YNi11Si [C2/m] / DFT (r2SCAN) / ⟨q_Bader⟩(Y) 1.76 e / ⟨q_Bader⟩(Ni) -0.19 e / ⟨q_Bader⟩(Si) 0.36 e
NbCoRhCu [F4̄3m] / DFT (r2SCAN) / ⟨q_Bader⟩(Nb) 1.29 e / ⟨q_Bader⟩(Co) -0.24 e / ⟨q_Bader⟩(Rh) -0.94 e / ⟨q_Bader⟩(Cu) -0.11 e
BaCu₂CrS₄ [I222] / DFT (r2SCAN) / ⟨q_Bader⟩(Ba) 1.53 e / ⟨q_Bader⟩(Cu) 0.44 e / ⟨q_Bader⟩(Cr) 1.38 e / ⟨q_Bader⟩(S) -0.95 e
Fr₂ReI₆ [Fm3̄m] / r2SCAN+rVV10 / ⟨q_Bader⟩(Fr) 0.83 e / ⟨q_Bader⟩(Re) 1.03 e / ⟨q_Bader⟩(I) -0.45 e
Ca₂RhZn₃Ge₄ [P4̄m2] / DFT (r2SCAN) / ⟨q_Bader⟩(Ca) 1.41 e / ⟨q_Bader⟩(Rh) -0.75 e / ⟨q_Bader⟩(Zn) 0.01 e / ⟨q_Bader⟩(Ge) -0.52 e
La₂AuN [Pnma] / r2SCAN+rVV10 / ⟨q_Bader⟩(La) 1.62 e / ⟨q_Bader⟩(Au) -1.52 e / ⟨q_Bader⟩(N) -1.72 e
Sr₂TaNbO₆ [Fm3̄m] / DFT (r2SCAN) / ⟨q_Bader⟩(Sr) 1.63 e / ⟨q_Bader⟩(Ta) 2.69 e / ⟨q_Bader⟩(Nb) 2.39 e / ⟨q_Bader⟩(O) -1.39 e
HgTiTeO₆ [P3̄1c] / DFT (r2SCAN) / ⟨q_Bader⟩(Hg) 1.26 e / ⟨q_Bader⟩(Ti) 2.35 e / ⟨q_Bader⟩(Te) 3.43 e / ⟨q_Bader⟩(O) -1.17 e
Sr₃MgSiN₄ [Pnna] / DFT (r2SCAN) / ⟨q_Bader⟩(Sr) 1.45 e / ⟨q_Bader⟩(Mg) 1.66 e / ⟨q_Bader⟩(Si) 3.03 e / ⟨q_Bader⟩(N) -2.26 e
Ta₂Ru₆C [Fm3̄m] / DFT (r2SCAN) / ⟨q_Bader⟩(Ta) 1.47 e / ⟨q_Bader⟩(Ru) -0.35 e / ⟨q_Bader⟩(C) -0.84 e
BaYSi2 [Cmcm] / DFT (r2SCAN) / ⟨q_Bader⟩(Ba) 1.00 e / ⟨q_Bader⟩(Y) 1.37 e / ⟨q_Bader⟩(Si) -1.19 e
PdRuTe₄ [P2₁/c] / DFT (r2SCAN) / ⟨q_Bader⟩(Pd) -0.12 e / ⟨q_Bader⟩(Ru) -0.06 e / ⟨q_Bader⟩(Te) 0.04 e
Cs₂Li₃AlO₄ [Ibam] / DFT (r2SCAN) / ⟨q_Bader⟩(Cs) 0.80 e / ⟨q_Bader⟩(Li) 0.88 e / ⟨q_Bader⟩(Al) 2.52 e / ⟨q_Bader⟩(O) -1.69 e
In₂Te₅ (diindium pentatelluride) [C2/m] / r2SCAN+rVV10 / ⟨q_Bader⟩(In) 0.80 e / ⟨q_Bader⟩(Te) -0.32 e
Ba3Rh(BO3)3 [R-3] / DFT (r2SCAN) / ⟨q_Bader⟩(Ba) 1.62 e / ⟨q_Bader⟩(Rh) 1.42 e / ⟨q_Bader⟩(B) 2.39 e / ⟨q_Bader⟩(O) -1.50 e
cubic Laves phase ZrIr₂ / DFT (r2SCAN) / ⟨q_Bader⟩(Zr) 1.73 e / ⟨q_Bader⟩(Ir) -0.87 e
VWNi₆ [Pmm2] / DFT (r2SCAN) / ⟨q_Bader⟩(V) 1.18 e / ⟨q_Bader⟩(W) 0.83 e / ⟨q_Bader⟩(Ni) -0.34 e
Zr₃Pt₁₂Ga [P4/mmm] / DFT (r2SCAN) / ⟨q_Bader⟩(Zr) 1.96 e / ⟨q_Bader⟩(Pt) -0.57 e / ⟨q_Bader⟩(Ga) 0.95 e
Sc2Fe9Ga8 [R-3m] / DFT (r2SCAN) / ⟨q_Bader⟩(Sc) 1.53 e / ⟨q_Bader⟩(Fe) -0.17 e / ⟨q_Bader⟩(Ga) -0.19 e
Ba₂Pt₄Zn₃Sn [P4̄m2] / DFT (r2SCAN) / ⟨q_Bader⟩(Ba) 1.32 e / ⟨q_Bader⟩(Pt) -1.08 e / ⟨q_Bader⟩(Zn) 0.37 e / ⟨q_Bader⟩(Sn) 0.57 e
Ta₇Nb₅ [Cmmm] / DFT (r2SCAN) / ⟨q_Bader⟩(Ta) -0.06 e / ⟨q_Bader⟩(Nb) 0.08 e
ScPd₆In₈ [R3̄] / DFT (r2SCAN) / ⟨q_Bader⟩(Sc) 1.64 e / ⟨q_Bader⟩(Pd) -0.85 e / ⟨q_Bader⟩(In) 0.43 e
KNiPS₄ [P4₂/mnm] / r2SCAN+rVV10 / ⟨q_Bader⟩(K) 0.85 e / ⟨q_Bader⟩(Ni) 0.60 e / ⟨q_Bader⟩(P) 1.60 e / ⟨q_Bader⟩(S) -0.76 e
PrMn₂Ge₂ [I4/mmm] / DFT (r2SCAN) / ⟨q_Bader⟩(Pr) 1.52 e / ⟨q_Bader⟩(Mn) 0.43 e / ⟨q_Bader⟩(Ge) -1.19 e
Li₄RhPdTl₂ [P4̄m2] / DFT (r2SCAN) / ⟨q_Bader⟩(Li) 0.86 e / ⟨q_Bader⟩(Rh) -1.15 e / ⟨q_Bader⟩(Pd) -1.06 e / ⟨q_Bader⟩(Tl) -0.61 e
Li₄Mn₃HfS₈ [R3̄m] / DFT (r2SCAN) / ⟨q_Bader⟩(Li) 0.90 e / ⟨q_Bader⟩(Mn) 1.34 e / ⟨q_Bader⟩(Hf) 2.27 e / ⟨q_Bader⟩(S) -1.24 e
C13H12O5 [P21] / r2SCAN+rVV10 / ⟨q_Bader⟩(C) 0.34 e / ⟨q_Bader⟩(H) 0.13 e / ⟨q_Bader⟩(O) -1.19 e
Li3CaCuN2 [Imma] / DFT (r2SCAN) / ⟨q_Bader⟩(Li) 0.85 e / ⟨q_Bader⟩(Ca) 1.41 e / ⟨q_Bader⟩(Cu) 0.18 e / ⟨q_Bader⟩(N) -2.07 e
Li₂MgMnF₆ [R3] / r2SCAN+U / ⟨q_Bader⟩(Li) 0.92 e / ⟨q_Bader⟩(Mg) 1.79 e / ⟨q_Bader⟩(Mn) 1.65 e / ⟨q_Bader⟩(F) -0.88 e
Sm2InGe2 [P4/mbm] / DFT (r2SCAN) / ⟨q_Bader⟩(Sm) 1.41 e / ⟨q_Bader⟩(In) -0.36 e / ⟨q_Bader⟩(Ge) -1.23 e
RaCe₂VO₅ [Immm] / r2SCAN+U / ⟨q_Bader⟩(Ra) 1.54 e / ⟨q_Bader⟩(Ce) 2.01 e / ⟨q_Bader⟩(V) 1.54 e / ⟨q_Bader⟩(O) -1.42 e
Cd3(SeO3)2(SeO4) [P21] / DFT (r2SCAN) / ⟨q_Bader⟩(Cd) 1.42 e / ⟨q_Bader⟩(Se) 2.39 e / ⟨q_Bader⟩(O) -1.15 e